Calculated properties

* InTi<sub>3</sub>S<sub>6</sub> (R-3): r²SCAN minimum titanium–sulfur bond distance d<sub>min</sub> 2.42 Å, minimum indium–sulfur bond distance d<sub>min</sub> 3.10 Å
* Ti<sub>2</sub>Au<sub>6</sub>Zn (C2/m): r²SCAN minimum gold–zinc bond distance d<sub>min</sub> 2.73 Å, minimum titanium–gold bond distance d<sub>min</sub> 2.76 Å
* MgS<sub>2</sub>O<sub>6</sub>·6H<sub>2</sub>O (P-1): r²SCAN+rVV10 minimum hydrogen–oxygen bond distance d<sub>min</sub> 0.97 Å, minimum sulfur–oxygen bond distance d<sub>min</sub> 1.46 Å, minimum magnesium–oxygen bond distance d<sub>min</sub> 2.05 Å
* Sr3Pt8Ge (R3m): r²SCAN minimum platinum–germanium bond distance d<sub>min</sub> 2.50 Å, nearest-neighbour spacing d(Pt–Pt) 2.70 Å, minimum strontium–platinum bond distance d<sub>min</sub> 3.05 Å
* rutile-type nickel fluoride: r²SCAN+U minimum nickel–fluorine bond distance d<sub>min</sub> 2.00 Å
* Sr<sub>3</sub>Ga<sub>2</sub>Si<sub>4</sub> (C2/m): r²SCAN minimum gallium–silicon bond distance d<sub>min</sub> 2.46 Å, nearest-neighbour spacing d(Si–Si) 2.48 Å, minimum strontium–silicon bond distance d<sub>min</sub> 3.08 Å
* CsAg2VSe4 (Ama2): r²SCAN+rVV10 minimum vanadium–selenium bond distance d<sub>min</sub> 2.28 Å, minimum silver–selenium bond distance d<sub>min</sub> 2.57 Å, minimum cesium–selenium bond distance d<sub>min</sub> 3.52 Å
* Ta2WMo (P4/mmm): r²SCAN minimum tantalum–molybdenum bond distance d<sub>min</sub> 2.78 Å, minimum tantalum–tungsten bond distance d<sub>min</sub> 2.79 Å
* La<sub>2</sub>AlSn<sub>2</sub> (Immm): r²SCAN minimum aluminum–tin bond distance d<sub>min</sub> 2.87 Å, minimum lanthanum–tin bond distance d<sub>min</sub> 3.33 Å
* HfIrAl<sub>2</sub> (Cmcm): r²SCAN minimum iridium–aluminum bond distance d<sub>min</sub> 2.50 Å, minimum hafnium–iridium bond distance d<sub>min</sub> 2.73 Å
* SrPt<sub>2</sub>ZnSi<sub>2</sub> (P-3m1): r²SCAN minimum platinum–silicon bond distance d<sub>min</sub> 2.43 Å, minimum platinum–zinc bond distance d<sub>min</sub> 2.73 Å, minimum strontium–silicon bond distance d<sub>min</sub> 3.32 Å
* NaGa<sub>2</sub>PaBr<sub>8</sub> (P2/m): r²SCAN+rVV10 minimum protactinium–bromine bond distance d<sub>min</sub> 2.68 Å, minimum gallium–bromine bond distance d<sub>min</sub> 2.74 Å, minimum sodium–bromine bond distance d<sub>min</sub> 2.95 Å
* Au4GaSb (P-1): r²SCAN minimum gold–gallium bond distance d<sub>min</sub> 2.55 Å, minimum gold–antimony bond distance d<sub>min</sub> 2.87 Å
* Sn<sub>4</sub>Sb<sub>2</sub>AsSe (Fmm2): r²SCAN+rVV10 minimum tin–selenium bond distance d<sub>min</sub> 2.77 Å, minimum tin–arsenic bond distance d<sub>min</sub> 2.80 Å, minimum tin–antimony bond distance d<sub>min</sub> 2.97 Å
* CsLi<sub>6</sub>BiO<sub>6</sub> (R-3m): r²SCAN minimum lithium–oxygen bond distance d<sub>min</sub> 1.98 Å, minimum bismuth–oxygen bond distance d<sub>min</sub> 2.14 Å, minimum cesium–lithium bond distance d<sub>min</sub> 3.06 Å
* Ca<sub>4</sub>InSn<sub>2</sub> (R-3m): r²SCAN minimum calcium–tin bond distance d<sub>min</sub> 3.24 Å, minimum calcium–indium bond distance d<sub>min</sub> 3.32 Å
* cotunnite-type barium iodide: r²SCAN+rVV10 minimum barium–iodine bond distance d<sub>min</sub> 3.44 Å
* NaBaNdSi3O9 (P212121): r²SCAN minimum silicon–oxygen bond distance d<sub>min</sub> 1.59 Å, minimum sodium–oxygen bond distance d<sub>min</sub> 2.31 Å, minimum neodymium–oxygen bond distance d<sub>min</sub> 2.35 Å, minimum barium–oxygen bond distance d<sub>min</sub> 2.70 Å
* MgRh<sub>2</sub>RuO<sub>6</sub> (R3): r²SCAN minimum magnesium–oxygen bond distance d<sub>min</sub> 1.99 Å, minimum ruthenium–oxygen bond distance d<sub>min</sub> 1.99 Å, minimum rhodium–oxygen bond distance d<sub>min</sub> 2.03 Å
* YScGe<sub>2</sub> (Pmc2<sub>1</sub>): r²SCAN nearest-neighbour spacing d(Ge–Ge) 2.61 Å, minimum yttrium–germanium bond distance d<sub>min</sub> 2.85 Å, minimum scandium–germanium bond distance d<sub>min</sub> 2.88 Å
* MgMnRh2 (P4/mmm): r²SCAN minimum magnesium–rhodium bond distance d<sub>min</sub> 2.64 Å, minimum manganese–rhodium bond distance d<sub>min</sub> 2.64 Å
* Ca3Ac2PuN6 (C2/m, monoclinic): r²SCAN minimum plutonium–nitrogen bond distance d<sub>min</sub> 2.17 Å, minimum calcium–nitrogen bond distance d<sub>min</sub> 2.42 Å, minimum actinium–nitrogen bond distance d<sub>min</sub> 2.60 Å
* CaFe4(PO4)4 (P-1): r²SCAN+U minimum phosphorus–oxygen bond distance d<sub>min</sub> 1.53 Å, minimum iron–oxygen bond distance d<sub>min</sub> 1.87 Å, minimum calcium–oxygen bond distance d<sub>min</sub> 2.34 Å
* ZnBeTe<sub>2</sub> (Cm): r²SCAN+rVV10 minimum beryllium–tellurium bond distance d<sub>min</sub> 2.43 Å, minimum zinc–tellurium bond distance d<sub>min</sub> 2.59 Å
* C<sub>18</sub>H<sub>36</sub>N<sub>8</sub>O<sub>8</sub>S<sub>2</sub> (P-1): r²SCAN+rVV10 minimum hydrogen–nitrogen bond distance d<sub>min</sub> 1.02 Å, minimum carbon–hydrogen bond distance d<sub>min</sub> 1.09 Å, minimum hydrogen–oxygen bond distance d<sub>min</sub> 1.21 Å, minimum carbon–oxygen bond distance d<sub>min</sub> 1.23 Å, minimum carbon–nitrogen bond distance d<sub>min</sub> 1.32 Å, minimum carbon–sulfur bond distance d<sub>min</sub> 1.69 Å
* Cs<sub>3</sub>CaMg<sub>2</sub>Cl<sub>9</sub> (P-3m1): r²SCAN+rVV10 minimum magnesium–chlorine bond distance d<sub>min</sub> 2.49 Å, minimum calcium–chlorine bond distance d<sub>min</sub> 2.69 Å, minimum cesium–chlorine bond distance d<sub>min</sub> 3.62 Å
* BaHfBi<sub>2</sub> (R-3m): r²SCAN+rVV10 minimum hafnium–bismuth bond distance d<sub>min</sub> 3.02 Å, minimum barium–bismuth bond distance d<sub>min</sub> 3.48 Å
* VWPd<sub>4</sub> (P4/mmm): r²SCAN minimum vanadium–palladium bond distance d<sub>min</sub> 2.68 Å, minimum tungsten–palladium bond distance d<sub>min</sub> 2.74 Å
* lanthanum aluminum germanide (P6<sub>3</sub>/mmc): r²SCAN minimum aluminum–germanium bond distance d<sub>min</sub> 2.47 Å, minimum lanthanum–aluminum bond distance d<sub>min</sub> 3.34 Å
* Fe2Mo2O7(SeO3)2·H2O (C2/c): r²SCAN+U minimum hydrogen–oxygen bond distance d<sub>min</sub> 0.98 Å, minimum molybdenum–oxygen bond distance d<sub>min</sub> 1.69 Å, minimum selenium–oxygen bond distance d<sub>min</sub> 1.69 Å, minimum iron–oxygen bond distance d<sub>min</sub> 1.93 Å
* CaFe4Al8 (I4/mmm): r²SCAN nearest-neighbour spacing d(Fe–Fe) 2.52 Å, minimum iron–aluminum bond distance d<sub>min</sub> 2.53 Å, minimum calcium–aluminum bond distance d<sub>min</sub> 2.96 Å
* Ba2GdCu3O7 (Pmmm): r²SCAN minimum copper–oxygen bond distance d<sub>min</sub> 1.85 Å, minimum gadolinium–oxygen bond distance d<sub>min</sub> 2.41 Å, minimum barium–oxygen bond distance d<sub>min</sub> 2.74 Å